Calculated properties

SrCd2P2 (#164) was studied in r2SCAN meta-GGA, where its Cv (T = 50 K) equals 45.5 J/(mol K), its Cv (T = 100 K) equals 83.0 J/(mol K), its Cv (T = 200 K) equals 110.0 J/(mol K), its Cv (T = 298 K) equals 117.5 J/(mol K), its Cv (T = 600 K) equals 123.0 J/(mol K) and its Cv (T = 1000 K) equals 124.0 J/(mol K).